Calculations on orthorhombic Cr3Co6InGa2 [Immm] with DFT (r2SCAN) (remark: another spin order may be lower) yield a total spin moment of 9.58 μB/formula unit.
Calculations on tetragonal iridium oxide [P42/mnm] with r2SCAN+D3 yield a total spin moment of 0.00 μB/formula unit.
Calculations on Hf2TaC2N [Immm] with DFT (r2SCAN) yield a total spin moment of 0.00 μB/formula unit.
With DFT (PBEsol), we obtain for tetragonal Mg2Sc2Co [I4/mmm] (remark: other calculations of this phase find no net moment) a total spin moment of 0.59 μB/formula unit.
Calculations on MnFe2Sn [Fm-3m] with hybrid DFT (HSE06) (remark: not the ground state) yield a total spin moment of 9.92 μB/formula unit.
With r2SCAN+rVV10, we obtain for rhombohedral Sr2Mg2As2S [R-3m] a total spin moment of 0.00 μB/formula unit.
With optB88-vdW, we obtain for orthorhombic Ba2NiN2 [Fmmm] a total spin moment of 0.00 μB/formula unit.
With DFT (r2SCAN), we obtain for La2ScAlO6 [R-3] a total spin moment of 0.00 μB/formula unit.
With DFT (r2SCAN), we obtain for tetragonal zircon BiVO4 [I41/amd] a total spin moment of 0.00 μB/formula unit.
With DFT (r2SCAN), we obtain for MgPdSn [P63mc] a total spin moment of 0.00 μB/formula unit.
Calculations on tetragonal Mg4ZrNbFe2Rh8 [I4/mmm] with DFT (r2SCAN) (remark: another spin order may be lower) yield a total spin moment of 9.09 μB/formula unit.
With DFT (r2SCAN), we obtain for rhombohedral MgTi3Ta2Mo2C8 [R-3m] a total spin moment of 0.00 μB/formula unit.
With DFT (r2SCAN), we obtain for tetragonal Lu2Pd2In [P4/mbm] a total spin moment of 0.00 μB/formula unit.
Calculations on tetragonal TaW2Si [P4/nmm] with DFT (r2SCAN) yield a total spin moment of 0.00 μB/formula unit.
Calculations on tetragonal MgVPCl [P4/mmm] with revPBE yield a total spin moment of 0.00 μB/formula unit.
With HSEsol, we obtain for Gd3AlC [Pm-3m] (remark: other calculations of this phase find no net moment) a total spin moment of 21.22 μB/formula unit.
With MS-PBEl, we obtain for hexagonal MgNi5 [P-62m] (remark: another spin order may be lower) a total spin moment of 2.38 μB/formula unit.
With DFT (r2SCAN), we obtain for AgAuSe4 [P21/m] a total spin moment of 0.00 μB/formula unit.
With DFT (r2SCAN), we obtain for Cs2LaV2O7 [P-1] (remark: another spin order may be lower) a total spin moment of 1.00 μB/formula unit.
With DFT (r2SCAN), we obtain for InAl3O6 [Pna21] a total spin moment of 0.00 μB/formula unit.
Calculations on tetragonal La2CrRu3P4 [P-4m2] with hybrid DFT (HSE06) (remark: doubtful; another spin order may be lower) yield a total spin moment of 3.42 μB/formula unit.
Calculations on orthorhombic In3TiAl2Sb6 [Pmm2] with DFT (LDA) (remark: another spin order may be lower) yield a total spin moment of 0.92 μB/formula unit.
Calculations on tetragonal LiNi2InF8 [I422] with PBE+U (remark: another spin order may be lower) yield a total spin moment of 4.00 μB/formula unit.
With DFT (r2SCAN), we obtain for tetragonal SrCu2O2 [I41/amd] a total spin moment of 0.00 μB/formula unit.